We ran HSE on intermetallic Ca3DyBi3 in Cc, No. 9 (remark: 4f levels left out) and found that its calculated least direct gap is 1.09 eV. We ran r²SCAN on Ti2CsSbO6 in P-1, No. 2 and found that its calculated least direct gap is 3.70 eV. We ran HSE on C6H16B10 in P-1, No. 2 and found that its calculated least direct gap is 5.39 eV and its calculated band gap with spin-orbit coupling is 5.37 eV. When sodium indium gallium iodide (NaInGa2I4) in P2/m, No. 10 is calculated with HSE, the calculated least direct gap is 1.53 eV, the calculated band gap with spin-orbit coupling is 1.47 eV and the calculated least direct gap with spin-orbit coupling is 1.47 eV. When C2H5N3NaO4PS in P-1, No. 2 is calculated with HSE, the calculated least direct gap is 4.96 eV and the calculated band gap with spin-orbit coupling is 4.93 eV. When CeMnP2O8 in P-3m1, No. 164 is calculated with HSE, the calculated least direct gap is 1.15 eV. We ran HSE on C16H13ClOS in Cc, No. 9 and found that its calculated least direct gap is 2.47 eV and its calculated band gap with spin-orbit coupling is 2.47 eV. When C24H32CuN8O4S2 in P-1, No. 2 is calculated with r2SCAN+rVV10, the calculated least direct gap is 1.92 eV. We ran HSE on sodium lithium magnesium chloride (NaLiMgCl4) in Imma, No. 74 and found that its calculated least direct gap is 6.56 eV and its calculated band gap with spin-orbit coupling is 6.53 eV. When Ca4Sb2S in I-42d, No. 122 is calculated with HSE, the calculated least direct gap is 1.76 eV, the calculated band gap with spin-orbit coupling is 1.59 eV and the calculated least direct gap with spin-orbit coupling is 1.59 eV. We ran HSE on CuCs2AsO4 in P21/m, No. 11 and found that its calculated least direct gap is 3.73 eV and its calculated band gap with spin-orbit coupling is 3.72 eV. When TiGeSb2S6 in P6322, No. 182 is calculated with HSE, the calculated least direct gap is 0.69 eV and the calculated band gap with spin-orbit coupling is 0.55 eV.